Compound  Symmetry  Method  Remark  Result
rock-salt BaS  -  DFT-r2SCAN  -  elastic constant C11 98.2 GPa; elastic constant C33 98.2 GPa
Zr2Au3  P4/nmm  MACE-MPA-0 (machine-learned potential)  -  elastic constant C11 125.0 GPa; elastic constant C12 128.4 GPa; elastic constant C13 110.6 GPa; elastic constant C33 231.6 GPa; elastic constant C44 53.89 GPa
hashemite (BaCrO4)  -  HSEsol  from a calculation that gave no moduli  elastic constant C11 95.6 GPa; elastic constant C12 47.6 GPa; elastic constant C13 42.7 GPa; elastic constant C33 113 GPa; elastic constant C44 -2.8 GPa; elastic constant C66 16.0 GPa
AgCd5  P4/mmm  DFT-PBEsol  doubtful: the cell is unstable against strain in DFT  elastic constant C11 63.93 GPa; elastic constant C12 79.08 GPa; elastic constant C13 59.76 GPa; elastic constant C33 81.75 GPa; elastic constant C44 -13.59 GPa
RhTi7  Fm-3m  PET-OMAD-S (machine-learned potential)  -  elastic constant C11 71.65 GPa; elastic constant C12 147.8 GPa; elastic constant C44 23.81 GPa